DFT results

compound	symmetry	functional	Cu 3d partial density of states at the Fermi level per eV per Cu atom	Ga 4s partial density of states at the Fermi level per eV per Ga atom	Ga 4p partial density of states at the Fermi level per eV per Ga atom	Te 5s partial density of states at the Fermi level per eV per Te atom	Te 5p partial density of states at the Fermi level per eV per Te atom	S 3p partial density of states at the Fermi level per eV per S atom
Cu₂GaTeS₂	Cc	DFT (r2SCAN)	0.60	0.010	0.048	0.013	0.65	0.53